Compound; Space group; Theory; Cell volume [Å³]; Number of atoms in the cell
TiO2; Fd-3m, No. 227; revPBE; 602.5; 24